Within PET-OMAD-S (machine-learned potential), In2Au3Sb5 [R3m] is found to have a lowest optical phonon at the zone centre (negative if imaginary) of 12.59 cm⁻¹.
BeZnGe2As4 [I-4] was studied in HSE06, where its lowest optical phonon at the zone centre (negative if imaginary) equals 90.46 cm⁻¹.
Be2Cd2SeTe3 [Amm2] was studied in PBEsol, where its lowest optical phonon at the zone centre (negative if imaginary) equals 35.55 cm⁻¹.
V4MoAl [P4/mmm] (at 4 GPa) was studied in r²SCAN, where its lowest optical phonon at the zone centre (negative if imaginary) equals 101.4 cm⁻¹.
Within r²SCAN, AuNi2Zn [I-4m2] (on the lattice of AuCu2Zn) is found to have a lowest optical phonon at the zone centre (negative if imaginary) of -269.0 cm⁻¹.
Within PBEsol, Ta2Ti2C3 [R3m] is found to have a lowest optical phonon at the zone centre (negative if imaginary) of 86.74 cm⁻¹.
Within HISS, Ba4MgAl [P4/mmm] is found to have a lowest optical phonon at the zone centre (negative if imaginary) of 26.69 cm⁻¹.
Within SevenNet-l3i5 (machine-learned potential), NiGe [P4/nmm] is found to have a lowest optical phonon at the zone centre (negative if imaginary) of 105.6 cm⁻¹.
In2IClBr4 [P1] was studied in rVV10, where its lowest optical phonon at the zone centre (negative if imaginary) equals 44.05 cm⁻¹.
ordered GaP0.5Sb0.5 [R3m] (on the lattice of In2PSb) was studied in PET-OMAD-S+D3(BJ) (machine-learned potential), where its lowest optical phonon at the zone centre (negative if imaginary) equals 42.45 cm⁻¹.
Ca2Zn4B4ON [Cmmm] was studied in PET-OMat-S (machine-learned potential), where its lowest optical phonon at the zone centre (negative if imaginary) equals 61.24 cm⁻¹.
Within HSE06+D3(BJ), IF3 [Cmc21] (at 1 GPa) is found to have a lowest optical phonon at the zone centre (negative if imaginary) of 38.74 cm⁻¹.
CdGa4P4S [R3m] was studied in PET-OMAD-S (machine-learned potential), where its lowest optical phonon at the zone centre (negative if imaginary) equals 41.34 cm⁻¹.
Within r²SCAN, HfMoGe [Pnma] (+3% biaxial strain in the (100) plane) is found to have a lowest optical phonon at the zone centre (negative if imaginary) of 77.00 cm⁻¹.
Hf4O [Pm-3m] was studied in MACE-MPA-0 (machine-learned potential), where its lowest optical phonon at the zone centre (negative if imaginary) equals 79.93 cm⁻¹.
Within PBEsol, AgCu8 [I4/mmm] (+1.6% biaxial strain in the (001) plane) is found to have a lowest optical phonon at the zone centre (negative if imaginary) of 65.49 cm⁻¹.